First-principles data

hexagonal ordered WSe0.5S1.5 in P-6m2 was studied in r2SCAN with spin–orbit coupling (remark: The undoped crystal's own electrons and holes change the coefficient by 10 μV/K or more up to 10¹⁸ per cm³ at 900 K, and the second set's often at heavier doping and lower temperature too. Those values hang on the gap, and on giving electrons and holes the same relaxation time. r2SCAN usually makes a gap too narrow. HSE06 gives these bands a gap of 1.14 eV), where its a-axis electrical conductivity per relaxation time σ/τ of the undoped material at 600 K equals 0.0022 ×10¹⁸ per Ω m s and its a-axis electrical conductivity per relaxation time σ/τ of the undoped material at 900 K equals 0.064 ×10¹⁸ per Ω m s.
Ba4AmO5 in I4 was studied in HSE06, where its computed E_g equals 0.39 eV.
Within r2SCAN, tetragonal MgZrCo2 in P4/mmm is found to have a cell volume per atom of 15.5 A^3/atom.
Within r2SCAN with spin–orbit coupling, monoclinic Rb2Sr2US6 in C2/m is found to have a r2SCAN E_g w/ SOC of 1.11 eV.
Within r2SCAN, monoclinic Sr2CaGe2N2 in P21/m is found to have a real part of the dielectric constant at a wavelength of 633 nm of 8.3 and an imaginary relative permittivity (2nk) at 633 nm of 2.6.
the rhombohedral Gd2(C3H2O6)3·6H2O(01-12) surface in R32 (O (out of HO) termination above C, H (out of HO) and CHO, from the bulk band edges) was studied in r2SCAN+rVV10, where its E_vac − E_CBM equals 2.97 eV.
Within r2SCAN+rVV10 shifted to the HSE06 gap, Tl2CdI2Cl2 in I4/mmm is found to have a direct absorption onset at α = 1 μm⁻¹ of 3.60 eV, a computed onset energy in excess of the band gap E_g of 0.66 eV, a direct absorption onset at α = 10 μm⁻¹ of 4.32 eV, a linear absorption coefficient (direct transitions, 589 nm) of 0.00 per μm and an ideal solar cell efficiency η (thickness L = 0.5 μm, direct absorption) of 0.9 %.
Within r2SCAN+rVV10 with HSE06 band edges, a Sn dopant on a Bi site (Sn_Bi) in rhombohedral Bi2MgSe4 in R-3m (in the growth that favours it most) (remark: further charges may be stable) is found to have a formation energy (charge +1, Fermi level at VBM) of -0.06 eV, a formation energy (charge 0, Fermi level at VBM) of 0.43 eV and a formation energy (charge -1, Fermi level at VBM) of 0.82 eV.
monoclinic Sc2Pd3Zn4 in C2/m was studied in r2SCAN, where its formation energy from the elements equals -0.61 eV/atom.
monoclinic RhAu2Ga8 in C2/m was studied in r2SCAN, where its resistivity–mean free path product along the worst axis equals 15.3 ×10⁻¹⁶ Ω m².
Within r2SCAN, tetragonal Al4PAs2Sb in P-42m is found to have a computed minimum direct band gap of 0.950 eV.
SrZrN2 in R-3m was studied in r2SCAN, where its formation energy from the elements equals -1.56 eV/atom.
Within HSE06, EuCl3 in P21/m is found to have a high-frequency dielectric constant of 3.93, a n of 1.98, a n_max − n_min of 0.116, a normal-incidence reflectance below the band gap of 0.108 and a clamped-ion polarisability of 11.6 Å³ per formula unit.
Within HSE06 with spin–orbit coupling, BiInTe3 in P21/m is found to have a σ/τ in the direction of maximum conductivity at zero doping and T = 300 K of 0.030 ×10¹⁸ per Ω m s, a σ/τ in the direction of maximum conductivity at zero doping and T = 600 K of 0.90 ×10¹⁸ per Ω m s, a σ/τ in the direction of maximum conductivity at zero doping and T = 900 K of 3.3 ×10¹⁸ per Ω m s, a second-highest principal conductivity over scattering time at room temperature without doping of 0.026 ×10¹⁸ per Ω m s, a second-highest principal conductivity over scattering time at 600 K without doping of 0.75 ×10¹⁸ per Ω m s and a second-highest principal conductivity over scattering time at 900 K without doping of 2.6 ×10¹⁸ per Ω m s.
glassy SiC1.128 (2.746 g/cm3) was studied in r2SCAN+rVV10 (remark: a learned potential made the glass; this method failed its lab check; its conductivities tend to be low), where its harmonic (Allen-Feldman) thermal conductivity at 600 K equals 1.66 W/m-K.
hexagonal ScNb4S8 in P63/mmc was studied in r2SCAN, where its mean Bader charge on scandium atoms equals 1.83 e, its mean Bader charge on niobium atoms equals 1.58 e and its mean Bader charge on sulfur atoms equals -1.02 e.